{"formula": "Sr(SCN)2", "sg": "C2/c", "case": "(001) surface, ending in N over C", "xc": "r2SCAN", "energy of filled surface states above the top of the valence band [eV]": 0.16, "direction-averaged surface stress (tensile positive) [N/m]": 0.4}
{"formula": "Ga in place of Si at the interface of Pt2Si(001) on Si(001)", "case": "1.69×10¹⁴ per cm²", "xc": "r2SCAN", "remark": "another sort of site lies lower; an idealized interface; this method failed its lab check", "Δφ_Bn, doped minus clean interface [eV]": 0.13}
{"formula": "CdCu2GeSe3S", "sg": "Cm", "xc": "r2SCAN+rVV10", "volume per atom [Å3/atom]": 22}
{"formula": "AlPdSc", "sg": "Pnma", "xc": "r2SCAN", "C44 [GPa]": 63.9, "C55 [GPa]": 9.0, "C66 [GPa]": 37.4}
{"formula": "Cu3HgAl8", "sg": "Pm-3m", "xc": "r2SCAN", "ρ_calc [g/cm3]": 5.022, "average nearest-neighbor distance ⟨d_NN⟩ [Å]": 2.511, "unit cell dimension a [Å]": 5.855, "average distance between Hg and its 8 nearest neighbours [Å]": 2.654, "average distance between Cu and its 8 nearest neighbours [Å]": 2.498}
{"formula": "NbMg3N3", "sg": "Cmcm", "xc": "PBEsol+DMFT", "maximum long-time d-shell magnetic moment in the paramagnetic phase [μB]": 0.000, "largest unscreened (instantaneous) d-shell local moment [μB]": 1.525}
{"formula": "Nb6Mg3O11", "sg": "P-3m1", "case": "temperature: 600 K", "xc": "r2SCAN", "κ_lat [W/m·K]": 7.9, "lattice contribution to thermal conductivity in the isotopically pure limit [W/m·K]": 8.0, "lattice thermal conductivity of a polycrystal with 100 nm grains [W/m·K]": 5.1, "phonon thermal diffusivity D_ph [mm²/s]": 2.4, "volumetric heat capacity at constant volume [MJ/(m³ K)]": 3.25, "anharmonic phonon linewidth as a percentage of phonon frequency (weighted by heat capacity)": 1.8}
{"formula": "Fe5Rh4Pt", "sg": "P4/mmm", "xc": "r2SCAN", "total magnetic moment per atom [μ_B/atom]": 0.0}
{"formula": "Mg3BN3", "sg": "P4/mmm", "case": "(001)-plane biaxial strain: -2%", "xc": "r2SCAN", "ε_⊥ (normal to the (001) plane) [%]": 0.754}
{"formula": "La3Al5S12", "sg": "Ia-3d", "xc": "r2SCAN", "vibrational free energy F_vib at T = 50 K [meV/atom]": 44, "vibrational free energy F_vib at T = 100 K [meV/atom]": 42, "vibrational free energy F_vib at T = 200 K [meV/atom]": 29, "vibrational free energy F_vib at T = 298 K [meV/atom]": 6, "vibrational free energy F_vib at T = 600 K [meV/atom]": -104, "vibrational free energy F_vib at T = 1000 K [meV/atom]": -309}
{"formula": "SrCo2P2O8", "sg": "P-1", "case": "temperature: 300 K", "xc": "r2SCAN+U", "κ_lat [W/m·K]": 2.2, "lattice contribution to thermal conductivity in the isotopically pure limit [W/m·K]": 2.2, "lattice thermal conductivity of a polycrystal with 100 nm grains [W/m·K]": 1.7, "phonon thermal diffusivity D_ph [mm²/s]": 1.0, "volumetric heat capacity at constant volume [MJ/(m³ K)]": 2.08, "anharmonic phonon linewidth as a percentage of phonon frequency (weighted by heat capacity)": 3.3}
{"formula": "SnMg3Li2P4", "sg": "P-3m1", "xc": "r2SCAN", "volume per atom [Å3/atom]": 20}